Computed values

Task: estimate the r2SCAN+U result for LaU2O6 (P21).
Answer: magnetisation 0.28 T